First-principles data

PtAu [#166]; EAM (force field); unit cell volume (hexagonal axes, Z = 3): 102.6 Å³; volume per atom: 17.10 Å³
RbFeSe$_{2}$ [#71]; r2SCAN+rVV10; unit cell volume: 463.0 Å³; number of atoms in the cell: 16
InN; PET-OMAD-S+D3(BJ) (machine-learned potential); unit cell volume (Z = 2): 60.91 Å³
α-WSi$_{2}$; rSCAN; unit cell volume: 80.82 Å³; number of formula units Z: 2; volume per atom: 13.47 Å³
Ga$_{3}$Al$_{2}$NP$_{4}$ [#160]; PET-OMat-S (machine-learned potential); unit cell volume (hexagonal axes): 568.6 Å³; number of formula units Z: 3
Ni$_{3}$InP$_{5}$ [#31]; r2SCAN+rVV10; unit cell volume: 1055 Å³; number of formula units Z: 8; volume per atom: 14.65 Å³
InAl$_{5}$P$_{4}$As$_{2}$ [#156]; PET-MAD-S 1.6 (machine-learned potential); unit cell volume: 265.5 Å³; number of formula units Z: 1
In$_{3}$ScO$_{6}$ [#148]; DFT (PBEsol); unit cell volume (hexagonal axes, Z = 6): 764.3 Å³
Li$_{2}$Nb$_{3}$S$_{6}$ [#160]; r2SCAN meta-GGA; unit cell volume (hexagonal axes): 564.6 Å³; number of formula units Z: 3
Cs$_{2}$TeI$_{6}$ [#225]; r2SCAN meta-GGA; unit cell volume (36 atoms): 1687 Å³
Cs4TlBi3 [Pmm2]; PET-MAD-S 1.6 (machine-learned potential); unit cell volume (8 atoms): 412.7 Å³; volume per atom: 51.59 Å³
YScSb [#129]; DFT (PBEsol); unit cell volume (6 atoms): 148.4 Å³; volume per atom: 24.73 Å³